Compound, Space group, Theory, Remark, Result
CuFeF6, "R-3, rhombohedral", r2SCAN+U, -, vibrational entropy S_vib at T = 50 K 8.8 J/(mol K); vibrational entropy S_vib at T = 100 K 40.0 J/(mol K); vibrational entropy S_vib at T = 200 K 112.0 J/(mol K); vibrational entropy S_vib at T = 298 K 172.8 J/(mol K); vibrational entropy S_vib at T = 600 K 297.6 J/(mol K); vibrational entropy S_vib at T = 1000 K 396.0 J/(mol K)
La2ScTiO6, "P2_1/c, monoclinic", r2SCAN+U, -, vibrational entropy S_vib at T = 50 K 15 J/(mol K); vibrational entropy S_vib at T = 100 K 54 J/(mol K); vibrational entropy S_vib at T = 200 K 142 J/(mol K); vibrational entropy S_vib at T = 298 K 216 J/(mol K); vibrational entropy S_vib at T = 600 K 372 J/(mol K); vibrational entropy S_vib at T = 1000 K 495 J/(mol K)
GdRh2B2C, I4/mmm, r²SCAN, -, E above hull 0.0 meV per atom; energy of cohesion 6.47 eV per atom; density of states at the Fermi energy 0.33 per eV per atom; bare linear specific-heat coefficient γb 4.68 mJ/(mol K²); crystallographic density Dx 8.88 g/cm3
TiPt6Zn5, C2/m, r²SCAN, -, E above hull 3 meV per atom; energy of cohesion 4.56 eV per atom; density of states at the Fermi energy 0.24 per eV per atom; bare linear specific-heat coefficient γb 6.8 mJ/(mol K²); crystallographic density Dx 14.88 g/cm3; energy of formation including the spin-orbit interaction -0.692 eV per atom
Y2FeCoSi2, "P-4m2, tetragonal", r²SCAN, -, E above hull 44 meV per atom; energy of cohesion 5.12 eV per atom; density of states at the Fermi energy 0.52 per eV per atom; bare linear specific-heat coefficient γb 7.32 mJ/(mol K²); crystallographic density Dx 5.47 g/cm3
BaSrMg4, F-43m, PET-OMAD-S (machine-learned potential), -, lowest Γ-point phonon frequency excluding acoustic modes (imaginary reported as negative) 80.36 cm⁻¹; average linear thermal expansion coefficient at 300 K 29.21 ppm/°C; thermodynamic Grüneisen parameter γth at 300 K 1.505; constant-pressure heat capacity at 300 K 150.96 J/(mol K); absolute entropy at 298.15 K 251.76 J/(mol K)
ScMgZn4, "F-43m, cubic", r²SCAN, -, E above hull 37 meV per atom; energy of cohesion 2.20 eV per atom; density of states at the Fermi energy 0.33 per eV per atom; bare linear specific-heat coefficient γb 4.62 mJ/(mol K²); crystallographic density Dx 5.61 g/cm3
CuPt3, "Pmmm, orthorhombic", r²SCAN, -, lowest Γ-point phonon frequency excluding acoustic modes (imaginary reported as negative) 66.08 cm⁻¹; average linear thermal expansion coefficient at 300 K 10.13 ppm/°C; thermodynamic Grüneisen parameter γth at 300 K 2.569; constant-pressure heat capacity at 300 K 102.04 J/(mol K); absolute entropy at 298.15 K 160.16 J/(mol K)
Tl2In3Br8, C2/m, r2SCAN+rVV10, -, E above hull 54 meV per atom; energy of cohesion 2.78 eV per atom; density of states at the Fermi energy 0.21 per eV per atom; bare linear specific-heat coefficient γb 6.5 mJ/(mol K²); crystallographic density Dx 5.52 g/cm3; energy of formation including the spin-orbit interaction -0.864 eV per atom
Ba2Pt6InGa, "R-3m, rhombohedral", r²SCAN, -, E above hull 73 meV per atom; energy of cohesion 5.07 eV per atom; density of states at the Fermi energy 0.20 per eV per atom; bare linear specific-heat coefficient γb 4.7 mJ/(mol K²); crystallographic density Dx 11.71 g/cm3; energy of formation including the spin-orbit interaction -0.698 eV per atom
KRhBr6, R-3, PBEsol+DMFT, -, electronic specific-heat coefficient γ 24.800 mJ/(mol K²)
Cs2U3OsO12, "R-3m, rhombohedral", r²SCAN, -, E above hull 20 meV per atom; energy of cohesion 6.10 eV per atom; density of states at the Fermi energy 0.51 per eV per atom; bare linear specific-heat coefficient γb 21.8 mJ/(mol K²); crystallographic density Dx 6.92 g/cm3; energy of formation including the spin-orbit interaction -2.808 eV per atom
"melt-quenched amorphous Ge-Sb-Se-Te (28 at.% Sb, 20 at.% Se and 13 at.% Te, balance Ge)", -, r2SCAN+rVV10, a learned potential made the glass, vibrational entropy at 300 K 5.11 k_B per atom; zero-point energy 24.0 meV per atom
SrAu3Al3, "P2_1/m, monoclinic", r²SCAN, -, E above hull 95 meV per atom; energy of cohesion 3.82 eV per atom; density of states at the Fermi energy 0.36 per eV per atom; bare linear specific-heat coefficient γb 5.95 mJ/(mol K²); crystallographic density Dx 8.61 g/cm3; energy of formation including the spin-orbit interaction -0.584 eV per atom
"melt-quenched amorphous As-Te-Ge (30 at.% Te and 29 at.% Ge, balance As)", -, r2SCAN+rVV10, a learned potential made the glass, vibrational entropy at 300 K 4.99 k_B per atom; zero-point energy 25.1 meV per atom
Ba4AuZn3, Pmm2, r²SCAN, -, E above hull 22 meV per atom; energy of cohesion 2.32 eV per atom; density of states at the Fermi energy 0.90 per eV per atom; bare linear specific-heat coefficient γb 17.04 mJ/(mol K²); crystallographic density Dx 5.64 g/cm3; energy of formation including the spin-orbit interaction -0.326 eV per atom